crystal, space group, case, experiment, functional, remark, result
Te3SeO8, "P-1, triclinic", vacancy on the Se sublattice, -, HSE06, "From another starting structure this defect rearranged the whole cell, so a lower form exists, its energies are upper limits, and its levels may be wrong", (2+/1+) defect level above the top of the valence band 0.21 eV; (2+/1+) defect level below the bottom of the conduction band 3.75 eV; (1+/0) defect level above the top of the valence band 0.69 eV; (1+/0) defect level below the bottom of the conduction band 3.28 eV; (0/2-) defect level above the top of the valence band 1.66 eV; (0/2-) defect level below the bottom of the conduction band 2.30 eV
VW4Mo3, Immm, -, -, r2SCAN, -, incompressibility 288 GPa
CuAs2O6, "C2/m, monoclinic", -, -, r2SCAN, -, bulk modulus divided by modulus of rigidity 2.76; longitudinal elastic wave velocity (vl) 6.35 km s⁻¹; shear sound velocity 3.14 km s⁻¹; average sound velocity 3.53 km s⁻¹; Debye temperature TD 488 K; minimum lattice thermal conductivity κ_min 1.5 W/(m K)
Bi7Nb3O18, "P1, triclinic", "substitutional Sn on the Bi site, 1a site, fractional coordinates 0.91, 0.71, 0.41, growth limit where the defect forms most readily", -, r2SCAN with HSE06 band edges, -, "E_f(q = 0, EF = E_VBM) 2.04 eV; E_f(q = -1, EF = E_VBM) 3.42 eV"
SrScBi, "I4/mmm, tetragonal", -, -, r2SCAN+rVV10, -, Sr-4d N(EF) per eV per Sr atom 0.54; Sc-3d N(EF) per eV per Sc atom 1.20; Bi-6s N(EF) per eV per Bi atom 0.008; Bi-6p N(EF) per eV per Bi atom 0.061
NbRh2Pt, "P4/mmm, tetragonal", -, -, r2SCAN, -, electric field gradient Vzz at Nb 0.54 ×10²¹ V/m²; electric field gradient asymmetry η at the niobium nucleus 0.00; Nb NQCC (absolute value) 4.15 MHz; highest Nb NQR frequency 0.691 MHz; electric field gradient Vzz at Rh -3.21 ×10²¹ V/m²
Pr2CBr, "P63/mmc, hexagonal", -, -, r2SCAN, -, average Pr Bader charge 1.49 e; average C Bader charge -2.13 e; average Br Bader charge -0.85 e
Zr2Co3Ni4, "Fmmm, orthorhombic", -, -, r2SCAN + spin-orbit coupling, -, MAE/V 0.85 MJ/m³; E_MCA 0.20 meV per magnetic atom; μ₀H_a 4.8 T; magnetic hardness parameter √(K/(μ₀M_s²)) 2.34; BH_max limit 39 kJ/m³; spin-only magnetisation 0.44 T
MgCd2O3, Cmc21, at 300 K, -, r2SCAN, -, third-order anharmonic force in classically sampled thermal configurations as a percent of the harmonic force 23; percentage of the inverse lifetime of heat-carrying phonons due to four-phonon collisions 10; percentage contribution of tunneling to thermal conductivity 2
RbCoAlCl6, C2, -, -, r2SCAN+U+rVV10, -, first-neighbor distance r(Al–Cl) 2.33 Å; first-neighbor distance r(Co–Cl) 2.43 Å; first-neighbor distance r(Rb–Cl) 3.23 Å
WSe2, C2/m, -, "WSe2 (P63/mmc): formation enthalpy -190.2 kJ/mol (298.15 K, third-law evaluation of vapour pressures at 1173-1423 K, uncertainty 10 kJ/mol, Knudsen effusion)", r2SCAN+rVV10, -, formation enthalpy -0.52 eV atom⁻¹
WSO2, Cmmm, -, -, PET-MAD-S 1.6 (machine-learned potential), doubtful: the cell and its end members may not have kept one structure, excess enthalpy over a mechanical mixture of P6/mmm WO3 and P6/mmm WS3 256.3 meV per atom